| Crystal | Space group | System | expt. | Method | Remark | Result |
|---|---|---|---|---|---|---|
| Ba₅PdN | C2/c, no. 15 | - | - | r2SCAN meta-GGA | - | DOS at the Fermi level 0.58 per eV per atom |
| lawrencite (FeCl₂) | R3̄m, no. 166 | - | formation enthalpy -342.3 kJ/mol, or -1.183 eV/atom (298 K) | BEEF-vdW, with its ensemble's spread | - | formation energy -0.88 eV atom⁻¹ |
| HfTaGa | Ima2, no. 46 | - | - | r2SCAN meta-GGA | - | interband ε2 at 3 eV 16; interband ε2 at 5 eV 8.7 |
| GdLu3S6 | P21/m | - | - | r2SCAN meta-GGA | - | root-mean-square displacement of sulfur atoms along a at 298 K 0.084 angstrom; S rms displacement from equilibrium along b, ⟨u_b²⟩^(1/2), at 298 K 0.085 angstrom; rms displacement of S along c at 298 K 0.083 angstrom |
| Ag₂PdF₆ | P3̄1m, no. 162 | - | - | r2SCAN meta-GGA | - | energy above the convex hull 0.0 meV per atom; crystal binding energy relative to isolated atoms 3.12 eV atom⁻¹; theoretical density 5.68 g cm⁻³ |
| SrZn₁₂ | I4/mmm, no. 139 | - | - | r2SCAN meta-GGA | - | Bader volume averaged over Sr sites 17.9 Å³; Bader volume averaged over Zn sites 15.7 Å³ |
| Al₃O₃N | R3̄m, no. 166 | - | - | r2SCAN meta-GGA | - | average volume per atom 9.1 Å³ per atom |
| Ru2ZnP | Cmcm | - | - | r2SCAN meta-GGA | - | Bader volume averaged over Ru sites 15.3 Å³; Bader volume averaged over Zn sites 11.5 Å³; Bader volume averaged over P sites 11.9 Å³ |
| K₃Pu₂VS₆ | C2/m, no. 12 | - | - | r2SCAN meta-GGA | - | calculated band gap including spin-orbit coupling 0.00 eV |
| Ba₂GdNbO₆ | Fm3̄m, no. 225 | - | - | r2SCAN meta-GGA | - | closest Nb–O contact distance 1.99 angstrom; closest Gd–O contact distance 2.27 angstrom; closest Ba–O contact distance 3.02 angstrom |
| GaAl₃As₃Sb | R3m, no. 160 | - | - | HSE06 hybrid DFT | - | calculated energy band gap 1.28 eV |
| La₃ZnGaSe₇ | P6₃, no. 173 | H in an interstitial position | - | r²SCAN+rVV10 with HSE06 band edges | further charges may be stable | (−1/+1) defect level above the top of the valence band 0.99 eV; (−1/+1) defect level below the bottom of the conduction band 1.46 eV |
| LuBiO₄ | P2/c, no. 13 | - | - | r2SCAN meta-GGA | - | single-crystal elastic constant C11 326 GPa; single-crystal elastic constant C12 94.2 GPa; single-crystal elastic constant C13 103 GPa; single-crystal elastic constant C22 244 GPa; single-crystal elastic constant C23 94.3 GPa; single-crystal elastic constant C33 257 GPa |
| BaCuSn₂ | Cmcm, no. 63 | - | - | r2SCAN meta-GGA | - | reflectivity at 450 nm 43 %; reflectivity at 550 nm 48 %; reflectivity at 633 nm 49 %; reflectivity at 650 nm 49 % |
| LaVO₄ | P4/nbm, no. 125 | - | - | r2SCAN meta-GGA | - | closest V–O contact distance 1.72 angstrom; closest La–O contact distance 2.53 angstrom |
| AuCu3-type ScIn3 | Pm-3m | - | - | r2SCAN meta-GGA | - | pressure shift rate of the highest-frequency vibrational mode 6.1 cm-1/GPa; γi of the highest-frequency mode 2.04; min. Grüneisen γ (modes ≥ 50 cm-1) 1.9; elastic bulk modulus 64 GPa |
| Sc3Hf4 | P63/m | - | - | r2SCAN meta-GGA | - | wavelength of the dip in reflectivity 670 nm; R at the reflectance dip 50 % |
| Ta₂Se | P4/nmm, no. 129 | Pb on the Ta site (13-fold site), 1 in 16 | - | rev-vdW-DF2 | - | density of states N(E) averaged over approximately EF ± 0.4 eV 0.492 states/eV per atom |
| Cu₂MgGeTe₄ | I4̄2m, no. 121 | - | - | r²SCAN+rVV10 | - | mean Bader charge on copper atoms 0.21 e; mean Bader charge on magnesium atoms 1.59 e; mean Bader charge on germanium atoms 0.43 e; mean Bader charge on tellurium atoms -0.61 e |
| WSTe on HfNBr | - | - | - | r²SCAN+rVV10 | - | interlayer binding energy 15.89 meV/Å^2; interlayer distance 3.699 angstrom; interlayer dipole step 0.072 eV |
| In₃HfF₇ | Cm, no. 8 | n-type conduction | - | HSE06+SOC | - | peak relaxation-time-normalized power factor at room temperature 6.2 ×10¹⁰ W/(m K² s); peak relaxation-time-normalized power factor at 600 K 14 ×10¹⁰ W/(m K² s); peak relaxation-time-normalized power factor at 900 K 24 ×10¹⁰ W/(m K² s) |
| Sc₂O₃ | Ia3̄, no. 206 | interstitial Ag diffusion, bixbyite, charge state +1 | - | r2SCAN meta-GGA | - | three-dimensional migration energy 1.29 eV |
| Ge₂C₃ | Imma, no. 74 | - | - | r2SCAN meta-GGA | - | formation energy 0.86 eV atom⁻¹ |
| LiTlP2O7 | P21 | - | - | r2SCAN meta-GGA | - | mh* (3° from a) 2.0 m₀; b-axis hole mass mh,b 23 m₀ |